First-principles data

| Compound | Space group | Method | Conventional cell volume (Z = 2) [Å³] | Volume per atom [Å³] |
|---|---|---|---|---|
| monoclinic Ti<sub>2</sub>Mo<sub>9</sub>Cu | C2/m | EAM (force field) | 377.5 | 15.73 |